Calculated properties

At the r2SCAN level, orthorhombic MgB$_2$C$_2$ (Cmce) shows a cell volume V of 760.8 Å³ and a number of atoms in the cell of 80.
At the MACE-MPA-0 (machine-learned potential) level, rhombohedral Mg$_2$GaIn$_3$O$_8$ (R3m) shows a unit cell volume (hexagonal axes) of 522.9 Å³ and a number of formula units Z of 3.
At the r²SCAN+D3(BJ) level, rhombohedral NbBS (R$\bar{3}$m) shows a cell volume (hexagonal axes) of 250.7 Å³, a number of atoms in the cell of 18 and a volume per atom of 13.93 Å³.
According to r2SCAN, triclinic Na$_2$BSO$_4$F$_3$ (P$\bar{1}$) has a unit cell volume of 259.4 Å³ and a number of atoms in the cell of 22.
According to HSE06, cubic MnFePdGa (F$\bar{4}$3m) (remark: doubtful) has a unit cell volume (Z = 4) of 231.6 Å³ and a volume per atom of 14.47 Å³.
According to mBEEF, tetragonal Hf$_2$SnSb$_3$ (P$\bar{4}$m2) has a unit cell volume of 137.7 Å³ and a number of atoms in the cell of 6.
At the HSE03 level, Fe2O5 (C2/m) (remark: not the ground state; doubtful) shows a volume of the conventional unit cell (14 atoms) of 149.5 Å³ and a volume per atom of 10.68 Å³.
According to r2SCAN, Cd2GeSiN4 (I-4) has a conventional cell volume of 199.2 Å³ and a number of formula units Z of 2.
At the rev-vdW-DF2 level, orthorhombic SiSe2 (Ibam) shows a unit cell volume of 333.1 Å³ and a number of formula units Z of 4.
At the r2SCAN level, orthorhombic Sr$_2$Sn (Pnma) shows a volume of the unit cell (12 atoms) of 459.6 Å³ and a volume per atom of 38.30 Å³.
According to r2SCAN, tetragonal Ba$_{12}$AlZn$_2$ (I4/m) has a cell volume V (30 atoms) of 1548 Å³.
According to PET-OMat-S (machine-learned potential), orthorhombic GaAlPSb (Pmm2) has a unit cell volume of 100.8 Å³ and a number of formula units Z of 1.
According to HSE06, tetragonal Cu$_2$PtAl$_3$ (P4/mmm) has a unit cell volume of 82.56 Å³, a number of formula units Z of 1 and a volume per atom of 13.76 Å³.
At the PET-OMat-S (machine-learned potential) level, sinoite (disilicon dinitride oxide) shows a cell volume V (Z = 4) of 243.2 Å³ and a volume per atom of 12.16 Å³.
According to r2SCAN, TaVB2 (Pbcm) has a conventional cell volume (16 atoms) of 162.6 Å³.
At the PET-OMAD-S (machine-learned potential) level, rock-salt tin(II) selenide shows a conventional cell volume (Z = 4) of 210.2 Å³.
At the r²SCAN+rVV10 level, β′-arsenic(III) telluride shows a unit cell volume (40 atoms) of 1145 Å³.
At the r²SCANh level, double perovskite lanthanum magnesium titanate shows a unit cell volume of 242.6 Å³, a number of atoms in the cell of 20 and a volume per atom of 12.13 Å³.
According to r²SCAN+rVV10, rhombohedral Sb$_2$TeSe$_2$ (R$\bar{3}$m) has a cell volume (hexagonal axes, Z = 3) of 434.1 Å³.
According to EAM (force field), cubic Cu$_3$Ti (Fm$\bar{3}$m) has a unit cell volume of 219.0 Å³, a number of atoms in the cell of 16 and a volume per atom of 13.69 Å³.
At the PBEsol level, Ti2Nb2CrN5 (R3m) shows a cell volume V (hexagonal axes, Z = 6) of 576.6 Å³.
According to LDA+U, monoclinic SrCoS$_2$O$_8$ (C2/m) has a unit cell volume (Z = 2) of 293.9 Å³ and a volume per atom of 12.25 Å³.
At the r²SCAN+rVV10 level, tetragonal Ni$_{11}$Ge$_2$Te$_4$ (P4mm) shows a unit cell volume of 255.9 Å³ and a number of formula units Z of 1.
According to r²SCAN+rVV10, LiNbF6 (R-3) has a volume of the conventional unit cell (hexagonal axes) of 295.9 Å³ and a number of atoms in the cell of 24.
According to PBE+U, monoclinic K$_6$Mn$_2$O$_7$ (P2$_1$/c) has a unit cell volume of 572.7 Å³, a number of formula units Z of 2 and a volume per atom of 19.09 Å³.
At the r2SCAN level, trigonal Mg$_2$TaN$_3$ (P3$_1$) shows a cell volume of 187.2 Å³ and a number of atoms in the cell of 18.
According to r2SCAN, orthorhombic Ca$_2$LaIr (Pnma) has a conventional cell volume (16 atoms) of 492.3 Å³.
At the r2SCAN level, rhombohedral Ta$_5$Al$_2$C$_3$ (R$\bar{3}$m) shows a cell volume (hexagonal axes, 30 atoms) of 410.2 Å³.
At the r2SCAN level, PdTl (P63/mmc) shows a volume of the unit cell of 86.60 Å³ and a number of formula units Z of 2.
According to MACE-MPA-0 (machine-learned potential), cubic YAuZn$_4$ (F$\bar{4}$3m) has a cell volume (24 atoms) of 420.5 Å³ and a volume per atom of 17.52 Å³.
At the r²SCAN+U level, Ca2TiReO6 (P21/m) shows a conventional cell volume (20 atoms) of 229.0 Å³.
At the r2SCAN level, monoclinic NaMn$_2$SnS$_6$ (C2/m) shows a volume of the conventional unit cell of 450.0 Å³, a number of atoms in the cell of 20 and a volume per atom of 22.50 Å³.